Calculated properties

When Ca₂HfTaAs₄ (space group P2/m, No. 10) is calculated with r2SCAN meta-GGA, the computed Eg (with SOC) is 0.00 eV. We ran r2SCAN+U on CoMnCrO₄ (space group P4₁22, No. 91) and found that its phonon free energy Fph(50 K) is 75 meV/atom, its phonon free energy Fph(100 K) is 74 meV/atom, its phonon free energy Fph(200 K) is 69 meV/atom, its phonon free energy Fph(298 K) is 56 meV/atom, its phonon free energy Fph(600 K) is -16 meV/atom and its phonon free energy Fph(1000 K) is -165 meV/atom. We ran r2SCAN meta-GGA on In₈Ga₂Bi (space group C2/m, No. 12) and found that its atomic volume is 25.8 Å3/atom. When KRh₂As₂ (space group I4/mmm, No. 139) is calculated with r2SCAN meta-GGA, the √⟨u_c²⟩ of K at 298 K is 0.137 Å, the root mean square atomic displacement (K, ⊥ c, 298 K) is 0.134 Å, the √⟨u_c²⟩ of Rh at 298 K is 0.110 Å, the root mean square atomic displacement (Rh, ⊥ c, 298 K) is 0.070 Å, the √⟨u_c²⟩ of As at 298 K is 0.098 Å and the root mean square atomic displacement (As, ⊥ c, 298 K) is 0.086 Å. When the (121) surface plane of SnPO₃F (space group P2₁/c, No. 14) (terminated by 2 O, with O beneath) is calculated with r2SCAN+rVV10, the displacement of surface oxygen atoms away from the middle of the slab is -0.61 Å. When Gd₃Y₁₃O₂₄ (space group C2, No. 5) is calculated with r2SCAN meta-GGA, the O 2p orbital occupancy per atom is 4.9 and the centroid of the occupied O 2p PDOS (E_VBM = 0) is -1.47 eV. We ran r2SCAN meta-GGA on La2In3Al (space group Fmmm) and found that its real part of the relative permittivity at 633 nm is -5.4 and its ε2 at 633 nm is 21. When electrons in InS (space group Pnnm, No. 58) is calculated with PBEsol on HSE06 bands, the highest phonon energy ħω_max is 40 meV. When Hf3S4Te2 (space group P-3m1) is calculated with HSE06+D3(BJ), the computed band gap Eg is 0.00 eV. When Tl₃(SeH)₄ (space group P1̄, No. 2) is calculated with r2SCAN+rVV10, the λ_dip (reflectance) is 500 nm and the reflectance at the dip is 18 %. When spinel CdGa2O4 (space group Fd-3m) is calculated with r2SCAN meta-GGA, the average Bader volume of Cd is 16.2 Å^3, the average Bader volume of Ga is 7.3 Å^3 and the average Bader volume of O is 12.3 Å^3. When the (100) surface plane of MnGeO₄ (space group Cmmm, No. 65) (on: cation) is calculated with r2SCAN meta-GGA (remark: with the H2O split), the Ead of H₂O on a metal(loid) cation is -1.47 eV and the E_ads(H₂O) − E_ads(NH₃) on a metal or metalloid ion is 0.31 eV. We ran r2SCAN+U on MnV3O8 (space group C2) and found that its DOS effective mass md* of the conduction band is 9.8 mₑ, its effective density of states for electrons at T = 300 K is 7.8e+20 per cm³, its splitting between the lowest CB and the next like-spin CB is 0.16 eV, its hole effective mass mh* is 5.1 mₑ, its density of states effective mass of holes is 5.6 mₑ and its effective density of states in the valence band at 300 K is 3.3e+20 per cm³. When Y₅Pd₄Ge₆ (space group Immm, No. 71) is calculated with r2SCAN meta-GGA, the atomic volume is 19.7 Å3/atom. When HfZrO₄ (101) (P1̄) [baddeleyite (-101)] deposited on KAgO (110) (I4/mmm) is calculated with r2SCAN+rVV10, the interface separation energy is 0.842 J m⁻², the shortest interatomic distance across the interface is 2.11 Å and the interface dipole potential step ΔV is 2.51 eV. When LiMnAsO4 (space group Pnma) is calculated with r2SCAN+U, the incompressibility is 83 GPa. When a V_H center in C₁₅H₁₈N₂O₂S (space group P1̄, No. 2) (Wyck. 2i, x/a = 0.38, y/b = 0.48, z/c = 0.26) is calculated with r2SCAN+rVV10 with HSE06 band edges, the trap level Et − Ev (1+/0) is 0.93 eV, the trap depth Ec − Et (1+/0) is 3.02 eV, the trap level Et − Ev (0/1-) is 3.10 eV and the trap depth Ec − Et (0/1-) is 0.85 eV. We ran r2SCAN meta-GGA on RbNaZrO₃ (space group C2/c, No. 15) and found that its electric field gradient Vzz at Rb is 7.77 ×10²¹ V/m², its EFG asymmetry parameter η at the Rb site is 0.10, its Rb NQCC (absolute value) is 25.1 MHz, its highest nuclear quadrupole resonance frequency of rubidium is 12.6 MHz, its electric field gradient Vzz at Na is -0.34 ×10²¹ V/m² and its EFG asymmetry parameter η at the Na site is 0.74. We ran r2SCAN with HSE06 band edges on Sm on Y's site in YAl3N4 (space group Cm) and found that its luminescence band width at 300 K for capture of an electron by the defect with charge +1 is 0.56 eV. When Ag3GaSnO5 (space group P-1) (no spin) is calculated with r2SCAN+rVV10, the formation energy is -1.19 eV per atom. We ran r2SCAN meta-GGA on AgCO2 (space group P21/c) and found that its m*h,b is 2.1 mₑ, its hole effective mass at 19° from the normal to the ab plane is 3.5 mₑ and its hole effective mass mh* at 19° from [100] is 5.3 mₑ. We ran r2SCAN meta-GGA on Ca₂Fe₂O₇ (space group Fd3̄m, No. 227) and found that its max. atomic moment is 2.38 μ_B, its net magnetization is 0.58 T, its spin polarization ratio at the Fermi energy (absolute value) is 26 % and its energy by which FM order is favored over the best competing order is 7 meV per magnetic atom. Experimentally, SnSe (Pnma) has a thermal conductivity of 1 W/(m K) (polycrystal, 300 K, total). When SnSe (space group P21/m) (at 300 K) is calculated with r2SCAN+rVV10, the phonon thermal conductivity is 1.3 W m-1 K-1, the κ_lat without phonon-isotope scattering is 1.3 W m-1 K-1, the phonon thermal conductivity κph in grains of size 100 nm is 1.1 W m-1 K-1, the lattice component of thermal diffusivity is 0.88 mm²/s, the volumetric specific heat at constant volume is 1.51 MJ/(m³ K) and the heat-capacity-weighted mean anharmonic linewidth relative to frequency (%) is 4.5. We ran r2SCAN+rVV10 on Ag₂PbF₆ (space group P1̄, No. 2) and found that its distance to the convex hull is 62 meV/atom, its energy of cohesion is 3.34 eV per atom, its density is 6.50 g cm⁻³ and its formation energy per atom including spin-orbit coupling is -1.664 eV per atom. When Y₆C₂S (space group C2/m, No. 12) is calculated with r2SCAN meta-GGA, the colour parameter L* is 64, the CIE 1976 a* coordinate is 2, the CIELAB b* is 6 and the chroma in the CIE L*a*b* colour space is 6. When Rb₃Bi₂UTe₆ (space group C2/m, No. 12) is calculated with r2SCAN+rVV10, the m*h,b is 21 mₑ and the hole mass along the a-axis is 33 mₑ. We ran r2SCAN meta-GGA on ZrMnAu2 (space group P4/mmm) and found that its max. atomic moment is 4.18 μ_B, its net magnetization is 0.57 T, its spin polarization ratio at the Fermi energy (absolute value) is 23 % and its energy by which FM order is favored over the best competing order is 6 meV per magnetic atom. We ran r2SCAN+rVV10 on CoTe₃ (space group P2₁/c, No. 14) and found that its shear modulus G is 42 GPa and its E is 103 GPa. We ran r2SCAN meta-GGA on Pd₇SnBi₂As₂ (space group I4/mmm, No. 139) and found that its colour parameter L* is 86, its CIE 1976 a* coordinate is 0.00, its CIELAB b* is 5 and its chroma in the CIE L*a*b* colour space is 5. When CuMg₂GeSe₄ (space group I4̄2m, No. 121) is calculated with r2SCAN+rVV10, the ⟨q_Bader⟩(Cu) is 0.43 e, the ⟨q_Bader⟩(Mg) is 1.64 e, the ⟨q_Bader⟩(Ge) is 0.80 e and the ⟨q_Bader⟩(Se) is -1.13 e. We ran r2SCAN meta-GGA on a Br_O center (next to 1 Ge) in Bi₂Ge₃O₉ (space group P6₃/m, No. 176) (1 of 18 replaced) and found that its computed maximum gap around the Fermi energy is 1.878 eV and its computed gap between the highest occupied and lowest unoccupied levels is 1.095 eV. When BaSn2O3 (space group C2/c) is calculated with r2SCAN meta-GGA, the lowest zone-center optical phonon frequency (negative if imaginary) is 33.39 cm^-1, the ε∞ (isotropic average) is 5.399 and the isotropically averaged refractive index n(λ → ∞) is 2.324.